| Crystal | Symmetry | Case | Functional | Remark | Result |
|---|---|---|---|---|---|
| Be8CoIrAl2 | P-4m2 | at 3 GPa | HSE06 | - | calculated smallest direct gap 0.905 eV; median energy of the optical transitions 3.747 eV |
| hexagonal Hf4AsGeN2 | No. 187 | - | PBEsol | - | lowest optical phonon at the zone centre (negative if imaginary) 74.12 cm⁻¹; resistivity from phonons at 300 K (in the basal plane) 15.14 μΩ cm; resistivity from phonons at 300 K (along c) 31.59 μΩ cm; electron-phonon coupling constant λ 0.361; electrons' mean free path at 300 K 9.699 nm |
| Re2P on InAlAs2(001) | - | - | r²SCAN with HSE06 band edges | this method failed its lab check | electron barrier 0.24 eV; hole barrier 1.12 eV |
| GaAl4P5 | Imm2 | Mg on Al's site, site 4d at 0 0.2 0.0 | HSE06 | - | transition level above valence band (0/-1) 0.07 eV; transition level below conduction band (0/-1) 2.20 eV |